DFT results

We ran r2SCAN+rVV10 with HSE06 band edges on the ZrS2/InSe vdW heterojunction and found that its conduction band step from InSe to ZrS2 is -0.884 eV.
When the SnSe/MoSeS vdW heterojunction is calculated with r2SCAN+rVV10 with HSE06 band edges, the conduction band step from MoSeS to SnSe is 0.969 eV.
We ran r2SCAN+rVV10 with HSE06 band edges on the ZrNCl/SnS vdW heterojunction (remark: unreliable, as it has next to no gap) and found that its conduction band step from SnS to ZrNCl is -1.58 eV.
When the PtSe2/ZrNCl vdW heterojunction is calculated with r2SCAN+rVV10 with HSE06 band edges, the conduction band step from ZrNCl to PtSe2 is 0.429 eV.
When PtTe2 on HfS3 is calculated with r2SCAN+rVV10 with HSE06 band edges (remark: unreliable, as it has next to no gap), the conduction band step from HfS3 to PtTe2 is 0.589 eV.
We ran r2SCAN+rVV10 with HSE06 band edges on the CdBr2/PtTeS vdW heterojunction and found that its conduction band step from PtTeS to CdBr2 is 1.73 eV.
We ran r2SCAN+rVV10 with HSE06 band edges on the MgI2/PdS2 vdW heterojunction and found that its conduction band step from PdS2 to MgI2 is 1.46 eV.
We ran r2SCAN+rVV10 with HSE06 band edges on PtSSe on SnSb2Te4 and found that its conduction band step from SnSb2Te4 to PtSSe is 0.646 eV.
When ScOBr on MoSSe is calculated with r2SCAN+rVV10 with HSE06 band edges, the conduction band step from MoSSe to ScOBr is 0.357 eV.
When the PtSTe/ZrS2 vdW heterojunction is calculated with r2SCAN+rVV10 with HSE06 band edges (remark: unreliable, as it has next to no gap), the conduction band step from ZrS2 to PtSTe is 0.974 eV.